Simulation summary

HfRh4Zn2Si (#123)
functional: PET-MAD-S 1.6 (machine-learned potential)
elastic tensor component C44: 97.81 GPa
VRH Poisson's ratio: 0.329
polycrystalline longitudinal sound velocity: 5.251 km/s
transverse acoustic velocity vT in polycrystalline form: 2.651 km/s
elastic Debye temperature θD: 367.2 K

ZrSeS on PtS2
functional: r2SCAN+rVV10 with HSE06 band edges
barrier height for electrons going from PtS2 to ZrSeS: -0.592 eV

LaCr2Al20 (#227), neutral Al vacancy defect (v_Al), Al-rich growth conditions, 16c site at fractional coordinates (0, 0, 0)
functional: r2SCAN
formation energy before relaxation: 0.36 eV
net magnetic moment change Δμ: -0.5 μ_B

Ba6SrZr(BO3)6 (R-3), Ni on Zr's site
functional: r2SCAN with HSE06 band edges
remark: further charges may be stable
zero-phonon line energy E_ZPL for capture of an electron by the defect with charge -1: 3.83 eV
relaxation energy E_rel (electron capture, initial charge -1): 1.05 eV
average vibrational quantum for electron capture by a centre of charge -1: 78 meV
lower-bound Huang-Rhys factor for capture of an electron by the defect with charge -1: 13.4
classical nonradiative multiphonon (NMP) barrier for electron capture in charge state -1: 1.84 eV
emission peak energy for radiative electron capture in charge state -1: 2.78 eV

Hf3Pt2Se10 (#12), 2D sheet, 1-layer-thick film
functional: SevenNet-0+D3(BJ) (machine-learned potential)
cleavage energy Ecl: 0.50 J/m2

AlB2-type TaB2 (P6/mmm), -1.5% biaxial strain in the (10-10) plane
functional: r2SCAN
reflectivity at 589 nm: 69.26 %
RI at 589 nm: 2.080
optical extinction coefficient at a wavelength of 589 nm: 4.193
RI at 193 nm: 2.268
optical extinction coefficient at a wavelength of 193 nm: 2.064

wadeite (K2ZrSi3O9), Ba atom occupying a K lattice site (Ba_K), defect formation energy minimized over growth conditions
functional: r2SCAN with HSE06 band edges
remark: further charges may be stable
E_form at the VBM (q = +1): -4.31 eV
E_form at the VBM (q = -1): 8.44 eV

SrCaO2 (#166)
functional: r2SCAN
rms vibrational amplitude of strontium along a single axis at T = 298 K: 0.072 angstrom
rms vibrational amplitude of calcium along a single axis at T = 298 K: 0.076 angstrom
rms vibrational amplitude of oxygen along a single axis at T = 298 K: 0.082 angstrom

Pb4Zr3TiO12 (#8)
functional: r2SCAN
frequency of the strongest Raman-active phonon: 147 cm⁻¹
integrated intensity of the strongest Raman line as a percentage of the total: 16
differential Raman cross section per unit volume of the strongest line: 280 ×10⁻⁹ per cm per sr
Raman efficiency (total): 1800 ×10⁻⁹ per cm per sr
directionally averaged high-frequency permittivity: 5.60

CuHg2AlS4 (#82), neutral S vacancy defect (v_S), S-rich conditions
functional: r2SCAN
formation enthalpy: 2.08 eV

C15 Au2Bi
functional: r2SCAN
imaginary part of the interband dielectric function at 0.5 eV: 24
imaginary part of the interband dielectric function at 0.75 eV: 26
imaginary part of the interband dielectric function at 1 eV: 31
imaginary part of the interband dielectric function at 1.25 eV: 34
imaginary part of the interband dielectric function at 1.5 eV: 28
imaginary part of the interband dielectric function at 2 eV: 22

Cs3Dy2US6 (#12)
functional: HSE06
remark: 4f levels left out
computed minimum direct energy gap: 0.81 eV

Rb3AuC4N4 (#161)
functional: PBEsol
remark: without LO-TO splitting
highest Γ-point phonon frequency: 2094 cm⁻¹

Lu2WO6 (P2/c)
functional: HSE06
computed minimum direct energy gap: 4.75 eV
computed SOC-corrected band gap: 4.66 eV
computed direct band gap with SOC: 4.66 eV

BaSi2P2 (#105), H in an interstitial position (H_i)
functional: r2SCAN with HSE06 band edges
transition level ε(+/-) measured from the VBM: 0.86 eV
transition level ε(+/-) measured down from the CBM: 0.48 eV

yttrium dihydride (111) [Fm-3m] deposited on titanium carbide (100) [Fm-3m]
functional: r2SCAN+rVV10
work of separation W_sep: 2.04 J/m2
minimum distance across the interface d_min: 1.97 angstrom
interfacial contact potential: -1.64 eV

Ba6Bi4O (P4/mnc)
functional: r2SCAN+rVV10
Bi-site Vzz: 59.2 ×10²¹ V/m²
EFG asymmetry (Bi): 0.58
magnitude of e²qQ/h at the Bi site: 604 MHz
highest nuclear quadrupole resonance frequency of bismuth: 97.9 MHz
O-site Vzz: -4.49 ×10²¹ V/m²
EFG asymmetry (O): 0.01

NbO (#221), (1 1 1) slab, outermost layer a half layer of O, subsurface Nb
functional: r2SCAN
work function φ: 4.30 eV

Tl2PdCr2S6 (#12)
functional: r2SCAN
ΔEf: -0.69 eV per atom

Zn4SeTe2S (Cm), +1.6% uniaxial strain along [001]
functional: optB88-vdW
average volume per atom: 25.3 Å³ per atom

C10H8Dy2N4O14S (#15), N vacancy defect (v_N)
functional: HSE06
remark: 4f levels left out
transition level ε(+/0) measured from the VBM: 1.10 eV
transition level ε(+/0) measured down from the CBM: 3.41 eV
transition level ε(0/-) measured from the VBM: 3.41 eV
transition level ε(0/-) measured down from the CBM: 1.11 eV

Ho2Fe3Si5 (P4/mnc)
functional: r2SCAN
electronic DOS at the Fermi energy: 0.30 per eV per atom

Sc3Cu2Cd (P4/mmm)
functional: PBEsol
bulk modulus: 88 GPa

WSnS2Se2 (Cm), sheet, 1 layer
functional: r2SCAN+rVV10
cleavage energy Ecl: 0.34 J/m2